First-principles data

compound; space group; method; remark; result
Ba2 Co1 O7 Si2; P-421m, #113; r²SCAN+U; -; "highest phonon frequency 1047 cm-1; highest longitudinal phonon frequency at gamma 1041 cm-1; mean phonon frequency 401 cm-1; Debye temperature of the mean phonon frequency 770 K; widest phonon gap 164 cm-1; zero point energy 74.7 meV/atom"
CaAlSiO4(OH); P212121; r2SCAN meta-GGA; -; "highest phonon frequency 2796 cm-1; highest longitudinal phonon frequency at gamma 2796 cm-1; mean phonon frequency 604 cm-1; Debye temperature of the mean phonon frequency 1160 K; widest phonon gap 1415 cm-1; zero point energy 112.4 meV/atom"
N3 Na1 Si2; Cmc21, #36; r2SCAN meta-GGA; -; "highest phonon frequency 1262 cm-1; highest longitudinal phonon frequency at gamma 1262 cm-1; mean phonon frequency 538 cm-1; Debye temperature of the mean phonon frequency 1031 K; widest phonon gap 72 cm-1; zero point energy 100.0 meV/atom"
Ba1 S6 Sn3; P21/m, #11; r²SCAN+rVV10; -; "highest phonon frequency 342 cm-1; mean phonon frequency 174 cm-1; Debye temperature of the mean phonon frequency 335 K; widest phonon gap 0 cm-1; zero point energy 32.5 meV/atom; isochoric specific heat at 298 K 0.339 J/(g K)"
KEuPdO3; C2/m; r2SCAN meta-GGA; may be too low, without LO-TO splitting; highest phonon frequency 724 cm-1
ordered CdTe0.75S0.25; Pmm2, #25; r²SCAN+rVV10; -; "highest phonon frequency 275 cm-1; highest longitudinal phonon frequency at gamma 274 cm-1; mean phonon frequency 117 cm-1; Debye temperature of the mean phonon frequency 225 K; widest phonon gap 62 cm-1; zero point energy 21.8 meV/atom"
Na1.5Li1.5ScF6 garnet; -; r2SCAN meta-GGA; -; "highest phonon frequency 633 cm-1; highest longitudinal phonon frequency at gamma 633 cm-1; mean phonon frequency 286 cm-1; Debye temperature of the mean phonon frequency 548 K; widest phonon gap 49 cm-1; zero point energy 53.1 meV/atom"
Cu1 In2 P1 S2; I-4m2, #119; r2SCAN meta-GGA; may be too low, without LO-TO splitting; highest phonon frequency 351 cm-1
FeTeS; Pmn21; r2SCAN meta-GGA; -; "highest phonon frequency 394 cm-1; highest longitudinal phonon frequency at gamma 394 cm-1; mean phonon frequency 233 cm-1; Debye temperature of the mean phonon frequency 448 K; widest phonon gap 15 cm-1; zero point energy 43.4 meV/atom"
NiMoF6; R-3; r²SCAN+U; -; "highest phonon frequency 669 cm-1; highest longitudinal phonon frequency at gamma 667 cm-1; mean phonon frequency 287 cm-1; Debye temperature of the mean phonon frequency 550 K; widest phonon gap 0 cm-1; zero point energy 53.3 meV/atom"
monoclinic Li2Mn(SO4)2; -; r²SCAN+U; -; "highest phonon frequency 1233 cm-1; mean phonon frequency 491 cm-1; Debye temperature of the mean phonon frequency 943 K; widest phonon gap 342 cm-1; zero point energy 91.4 meV/atom; isochoric specific heat at 298 K 0.813 J/(g K)"
B1 H6 N2 Na1; P21/c, #14; r2SCAN meta-GGA; -; "highest phonon frequency 3490 cm-1; mean phonon frequency 1125 cm-1; Debye temperature of the mean phonon frequency 2159 K; widest phonon gap 1004 cm-1; zero point energy 209.3 meV/atom; isochoric specific heat at 298 K 1.51 J/(g K)"